Calculated properties

## AgAlO2 (space group P63/mmc)
r2SCAN results
total magnetic moment: 0.00 μB/formula unit

## monoclinic BiBaBS₄ (space group No. 12)
r2SCAN results
magnetic moment: 0.00 μB/formula unit